B$_{3}$Ba$_{4}$N$_{6}$Na in Im$\bar{3}$m, no. 229 / r2SCAN / magnetic moment 0.00 μB per formula unit